DFT results

- glassy antimony-tellurium (17 at.% Sb and 83 at.% Te): HSE (remark: a learned potential made the glass) calculated band gap excluding tail states 1.029 eV
- glassy germanium-tellurium-sulfur (25 at.% Ge, 52.5 at.% Te and 22.5 at.% S): r2SCAN+D3 (remark: a learned potential made the glass) calculated band gap excluding tail states 1.121 eV
- glassy germanium-tellurium (16 at.% Ge and 84 at.% Te): HSE (remark: a learned potential made the glass) calculated band gap excluding tail states 1.182 eV